First-principles data

Calculations on YCoAl [P-62m] with r²SCAN yield a cell volume V of 163.2 Å³ and a number of atoms in the cell of 9.

With SevenNet-0+D3(BJ) (machine-learned potential), we obtain for copper manganese tin sulfide [Fmm2] a cell volume V of 629.3 Å³ and a number of atoms in the cell of 32.